Simulation summary

1. CuPS [Pnma]: r²SCAN cell volume V (Z = 4) 207.6 Å³
2. Zr2AgIn [Pmmm, no. 47]: HISS unit cell volume 83.58 Å³, number of atoms in the cell 4
3. In4GaSb5 [Imm2, no. 44]: DFT-LDA unit-cell volume 649.7 Å³, number of atoms in the cell 20
4. Rh3CuAl2 [P4/mmm, no. 123]: optB86b-vdW unit-cell volume (Z = 1) 78.92 Å³